LDA predicts that tetragonal CsKCa$_{2}$Sb$_{2}$ in #99 has an ε(0) of 13.
rVV10 gives Hf2TiSe3Te3 in P3m1 (at 1 GPa) a volume per atom of 27 Å^3/atom.